Calculated properties

Task: estimate the r2SCAN+rVV10 result for Br$_{6}$Se$_{4}$Sr in P$\bar{1}$.
Answer: hull distance 60 meV/atom, cohesive energy (E$_{coh}$) 2.64 eV per atom and mass per unit volume 4.27 g/cc